Formula  Symmetry  Case  expt.  Theory  Result
BaTiF5  C2/c  -  -  r2SCAN+U  elastic constant C44 22.9 GPa; elastic constant C55 34.8 GPa; elastic constant C66 10.2 GPa; elastic constant C15 34.7 GPa; elastic constant C25 -13.7 GPa; elastic constant C35 -21.4 GPa
Ba2AuIn4Ga3  P-4m2  -  -  r²SCAN  unscreened Drude plasma frequency ħω_p 4.32 eV; unscreened plasma energy (minimum over polarisation directions) 2.96 eV; lowest plasmon excitation energy 10.93 eV; plasmonic quality factor −ε_1/ε_2 at 633 nm 0.20; solar absorptance α_s (opaque) 38 %; T_vis of a 10 nm film 21 %
TiGaTl2Cl6  P-1  -  -  r2SCAN+U+rVV10 shifted to the HSE06 gap  refractive index at 589 nm in a direction 22° from the b axis 2.12; real part of the refractive index at 589 nm with the electric field 52° off the a axis 2.16; refractive index at 589 nm at 56° to the c axis 2.17
CrLiGe2O6 pyroxene  -  -  -  optB88-vdW  ΔH_f -2.00 eV/atom
BaB2C2  I4/mcm  at 600 K  -  r²SCAN  wavenumber below which modes carry 50% of the heat in a polycrystal with 100 nm grains 358 cm^-1; wavenumber below which modes carry 90% of the heat in a polycrystal with 100 nm grains 684 cm^-1
K3WF7  Cm  -  -  r2SCAN+U  principal EFG component V_zz at the W site -20.7 ×10²¹ V/m²; tungsten electric field gradient (EFG) asymmetry parameter 0.30
WLuSr2O6  C2/m  shear strain of +2.25% between the [100] and [010] directions  -  PET-OMAD-S (machine-learned potential)  lowest zone-centre optic mode frequency (negative when imaginary) 46.30 cm^-1
F-43m CdTe(111)A on P63/mmc MoTe2(0001), fit 2  -  -  the interface of MoTe2 with CdTe (zincblende): valence band offset 0.03 eV (MoTe2's edge is the higher, textured CdTe(111) film on MoTe2(0001), photoemission)  r2SCAN+rVV10 with HSE06 band edges  valence band offset ΔE_v (positive if lower in MoTe2) -0.579 eV; conduction band offset ΔE_c (positive if lower in MoTe2) -0.496 eV